1. CsNbO3 (cesium metaniobate) (space group P2_1/c, #14), for T = 300 K: r²SCAN median group velocity vg of the heat carriers in the direction of maximum thermal conductivity 1.2 km/s, median τph (heat carriers, highest-κ direction) 1.3 ps